First-principles data

| crystal | symmetry | functional | result |
|---|---|---|---|
| PbSn₄S₅ | C2/m | PBEsol | unit-cell volume (Z = 2) 481.1 Å³ |
| SnB₃O₆ | R3 | r2SCAN | unit-cell volume (hexagonal axes) 719.4 Å³; number of atoms in the cell 60; volume per atom 11.99 Å³ |
| Y2Pt4Ga3 | Cmce | r2SCAN | unit-cell volume 640.8 Å³; number of atoms in the cell 36 |
| PdAg₂Sn | Fm-3m | SevenNet-l3i5 (machine-learned potential) | unit-cell volume (Z = 4) 293.3 Å³; volume per atom 18.33 Å³ |
| Ca2LuS3 | P-3m1 | r2SCAN | unit-cell volume (Z = 1) 129.1 Å³ |
| Li₂UF₅ | Cmmm | r2SCAN+U | unit-cell volume (Z = 2) 168.5 Å³; volume per atom 10.53 Å³ |
| rhombohedral tetraaluminium tricarbide | - | PET-MAD-S 1.6 (machine-learned potential) | unit-cell volume (hexagonal axes, 21 atoms) 242.1 Å³ |
| KLi₃SiO₄ | P1 | r2SCAN | unit-cell volume 488.7 Å³; number of atoms in the cell 45 |